{"compound": "(102)-oriented Al9Fe2 surface", "space_group": "P21/c", "method": "DFT-r2SCAN", "E_surf [J/m²]": 1.39}